DFT results

We ran r2SCAN on hexagonal ordered V2Sn0.5Si0.5C in P-6m2, No. 187 and found that its average volume per atom is 12.3 Å³/atom.

When monoclinic RuPrBa2O6 in C2/m, No. 12 (at 300 K) is calculated with r2SCAN, the size of cubic forces relative to harmonic forces in per cent for classical thermal motion is 15, the percent 4-phonon contribution to τ⁻¹ of heat-carrying phonons is 18 and the wave-like tunneling share of κ_L in percent is 20.